Computed values

When Mo(110) on AlPO4(10−12) (berlinite structure) is calculated with r²SCAN+rVV10, the interface distance d_int is 1.36 angstrom. We ran r²SCAN+rVV10 on an In(101) coating on Al₂O₃(01−12) (corundum structure) and found that its interface distance d_int is 2.47 angstrom. When a Re(0001) coating on V₂O₅(001) (shcherbinaite type) is calculated with r²SCAN+rVV10 (remark: the interface didn't stay intact), the interface distance d_int is 1.31 angstrom. When a Sb(0001) coating on TiO₂(101) (rutile structure) is calculated with r²SCAN+rVV10, the interface distance d_int is 2.79 angstrom.